orthorhombic BaSrLaNbO6 (P222, No. 16) was studied in hybrid DFT (HSE06), where its calculated band gap equals 4.65 eV.

Within DFT (r2SCAN), orthorhombic thulium cobalt silicide TmCoSi (Pnma, No. 62) (remark: The state that began with all its spins parallel has moments of quite other sizes, and lies 23 meV per spin above this order in r2SCAN, which is far less than in the model. So its spins don't follow the model, and none of these values can be relied on) is found to have a Neel temperature without 4f moments of 183 K, a mean field temperature without 4f moments of 256 K, a Curie Weiss temperature without 4f moments of -176 K, a magnon bandwidth of 362 meV and a fastest magnon speed of 79 km/s.

Within hybrid DFT (HSE06), a configurationally random alloy of Ga0.208In1.792O3 (R-3c, No. 167) is found to have a calculated band gap with spin-orbit coupling of 2.78 eV, a calculated least direct gap of 2.89 eV and a calculated gap bowing of 1.65 eV.

Within hybrid DFT (HSE06), the orthorhombic Ag2ClF2(001) surface (Fddd, No. 70) (7.1 Å thick film) is found to have a calculated band gap of 0.00 eV.

GdBi3O4Cl4 (Pmm2) was studied in r2SCAN+rVV10, where its energy of formation equals -2.00 eV per atom.

Within rVV10, monoclinic Te4Sb3AsI4 (Cm, No. 8) is found to have a volume of 37.0 Å³ per atom.

triclinic ZnAl2SeS3 (P1, No. 1) (calculated at 300 K) was studied in DFT (r2SCAN), where its lattice thermal conductivity (a) equals 11 W/(m K), its lattice thermal conductivity (b) equals 11 W/(m K) and its lattice thermal conductivity (c) equals 12 W/(m K).

Within DFT (r2SCAN), Ca3ThPu2N6 (C2/m) is found to have an energy above hull of 13 meV/atom, a cohesive energy of 5.45 eV/atom, a density of 8.14 g/cm³ and a formation energy with spin-orbit coupling of -1.528 eV/atom.

V2SiO5 (Fddd) was studied in r2SCAN+U, where its rms displacement at 298 K (V, a) equals 0.058 Å, its rms displacement at 298 K (V, b) equals 0.060 Å, its rms displacement at 298 K (V, c) equals 0.071 Å, its rms displacement at 298 K (Si, a) equals 0.054 Å, its rms displacement at 298 K (Si, b) equals 0.059 Å and its rms displacement at 298 K (Si, c) equals 0.066 Å.

orthorhombic Nb-Co-Ni compound Nb2Co2Ni (Immm, No. 71) was studied in DFT (r2SCAN), where its mean Bader basin volume (Nb) equals 14.2 Å³, its mean Bader basin volume (Co) equals 13.3 Å³ and its mean Bader basin volume (Ni) equals 13.1 Å³.

Within DFT (r2SCAN), Hf6RhSb2 (P-62m) is found to have a root mean square Fermi speed of 0.45 ×10⁶ m/s, a coupling weighted logarithmic mean phonon energy of 12 meV, a coupling weighted root mean square phonon energy of 14 meV, a lambda times mean square phonon energy of 71 meV², a phonon energy below which half of lambda lies of 11 meV and a highest phonon energy of 25 meV.

Within vdW-DF-cx, tetragonal Sc-Ir-Zn compound Sc4IrZn3 (P4/mmm, No. 123) (remark: doubtful: it includes the strain energy of another functional's geometry) is found to have an energy of formation of -0.58 eV per atom.

Within DFT (r2SCAN), orthorhombic ordered Al0.25In0.25Ga0.5As0.75Sb0.25 (Amm2, No. 38) ((001) biaxial strain, ε = +3%) is found to have a lattice constant a of 4.283 Å, a lattice constant b of 8.618 Å, a lattice constant c of 11.49 Å, a density of 4.915 g/cm³, a mean distance to the nearest neighbour of 2.558 Å and a shortest distance from In to its first shell of neighbours of 2.620 Å.

Nb6IrAl (Pm-3) was studied in MS-B86bl, where its density of states within about 0.2 eV of the Fermi level equals 0.876 states/eV per atom.

Within r2SCAN+rVV10, orthorhombic La5Sb2As2 (Cmce, No. 64) is found to have a states at the Fermi level per eV per atom of its element (La 5d) of 1.34, a states at the Fermi level per eV per atom of its element (La 4f) of 0.11, a states at the Fermi level per eV per atom of its element (Sb 5s) of 0.008, a states at the Fermi level per eV per atom of its element (Sb 5p) of 0.098, a states at the Fermi level per eV per atom of its element (As 4s) of 0.010 and a states at the Fermi level per eV per atom of its element (As 4p) of 0.11.

Within DFT (r2SCAN), tetragonal ordered AlAs0.5P0.5 (P-4m2, No. 115) is found to have a bulk modulus of 83 GPa.